First-principles data

With PBEsol, we obtain for Mo1 Ru5 in P-62m a resistivity at 300 K of 14.3 μΩ cm.

With r2SCAN, we obtain for CaMgHf2O6 in Imm2 a lowest optical phonon at the zone centre (negative if imaginary) of 88.39 cm⁻¹, a mean electronic relative permittivity of 4.038 and a long-wavelength refractive index (mean over directions) of 2.010.

With r2SCAN, we obtain for Sr2Au3InGa4 in P-4m2 an interband ε2 (3 eV) of 8.4 and an interband ε2 (5 eV) of 5.6.

With HSE06 + spin-orbit coupling, we obtain for electrons as charge carriers in F5 Ga1 Sr1 in C2/c a Seebeck coefficient at 300 K (doping 1e+18 per cm³) of -420 μV/K, a Seebeck coefficient at 300 K (doping 1e+19 per cm³) of -228 μV/K and a Seebeck coefficient at 300 K (doping 1e+20 per cm³) of -76 μV/K.

With r2SCAN + spin-orbit coupling, we obtain for p-type transport in As2 Ba1 in Pc (remark: The undoped crystal's own electrons and holes change the coefficient by 10 μV/K or more up to 10¹⁹ per cm³ at 600 K and up to 10²⁰ at 900 K, and the second set's often at heavier doping and lower temperature too. Those values, of which some even have their sign reversed, hang on the gap, and on giving electrons and holes the same relaxation time. r2SCAN usually makes a gap too narrow. HSE06 gives these bands a gap of 0.82 eV) a Seebeck coefficient at 300 K (doping 1e+18 per cm³) of 658 μV/K, a Seebeck coefficient at 300 K (doping 1e+19 per cm³) of 460 μV/K, a Seebeck coefficient at 300 K (doping 1e+20 per cm³) of 267 μV/K and a Seebeck coefficient at 300 K (doping 1e+21 per cm³) of 93 μV/K.

With r2SCAN, we obtain for Co1 Cu1 Ge2 Mn1 in Pmma a volume of 13.5 Å³/atom.

With r2SCAN+rVV10, we obtain for Ag1 In1 Se3 Zr1 in P21/m a field gradient Vzz (Zr) of -4.05 ×10²¹ V/m², a field gradient's asymmetry (Zr) of 0.59, a quadrupole coupling size (Zr) of 17.2 MHz and a highest NQR line (Zr) of 4.88 MHz.

With PBEsol+DMFT, we obtain for Co3 Cu3 Sn2 in Pm a largest lasting moment of a d shell in the paramagnet of 0.332 μB, a largest instantaneous moment of a d shell of 1.411 μB and a mass enhancement of the quasiparticles of 1.561.

With Boltzmann equation in r2SCAN+rVV10, we obtain for PoSe2 in P-3m1 (temperature: 300) a mean lattice thermal conductivity at 300 K by the Boltzmann equation in r2SCAN of 4.71 W/(m K), a lattice thermal conductivity in its worst direction at 300 K by the Boltzmann equation in r2SCAN of 1.53 W/(m K), a ratio of the best direction's lattice thermal conductivity to the worst's at 300 K by the Boltzmann equation in r2SCAN of 4.11, a mean width of the phonons, as a share of their frequency, at 300 K by the Boltzmann equation in r2SCAN of 2.34 % and a share of the lattice thermal conductivity that is tunnelling between modes at 300 K by the Boltzmann equation in r2SCAN of 1.62 %.

Calculations on Ru6 Y1 Zr5 in Cmmm with r2SCAN yield a reflectance (450 nm) of 47 %, a reflectance (550 nm) of 48 %, a reflectance (633 nm) of 54 % and a reflectance (650 nm) of 55 %.

Calculations on Al1 Co4 Fe5 in P4/mmm with phonons alone in PBEsol, with the spins held in order, at 300 K yield a phonon-limited mean free path of electrons at 300 K of 32.7 nm and a phonon-limited resistivity at 300 K of 5.17 μΩ cm.

Calculations on Br1 Mg1 S2 Sb1 in C2/m with r2SCAN+rVV10 shifted to the HSE06 gap yield a refractive index at long wavelengths of 2.61, an electronic permittivity of 6.82, a refractive index at 589 nm of 2.83, a birefringence at long wavelengths of 0.312, a birefringence at 589 nm of 0.430 and an onset of direct absorption at 1 per μm of 2.75 eV.

Calculations on Al2 Ba1 Ca1 O5 in Cm with PBEsol (remark: doubtful) yield a hole mass (harmonic mean over directions) of 1.677 m_e.

Calculations on the SiC(110) (F-43m)/cubic K2Se(110) interface, lattice match 4 with r2SCAN+rVV10 with HSE06 band edges yield a valence offset (film less substrate) of -0.205 eV and a conduction offset (film less substrate) of -0.942 eV.

Calculations on K2SCl6 in Fm-3m with PET-OMAD-S (machine-learned potential) (remark: without LO-TO splitting) yield a highest zone-center phonon of 362 cm-1.

Calculations on Mn1 O6 Pt2 in P-31m with r2SCAN yield a formation energy of -0.94 eV/atom.